DFT results

tetragonal CoFeV6 (space group #139) | DFT (r2SCAN) | electric field gradient V_zz at Fe -3.48 ×10²¹ V/m² | (V_xx − V_yy)/V_zz at the Fe site 0.00 | electric field gradient V_zz at Co -3.36 ×10²¹ V/m² | (V_xx − V_yy)/V_zz at the Co site 0.00 | Co quadrupolar coupling magnitude 34.2 MHz | Co NQR frequency ν_NQR (highest line) 7.32 MHz